First-principles data

- orthorhombic Sr$_2$PdAuIn$_4$(010) surface (Amm2), thickness t = 9.1 Å: DFT (PBEsol) (remark: doubtful) average DOS within approximately ±0.2 eV of the Fermi level 0.614 states/eV per atom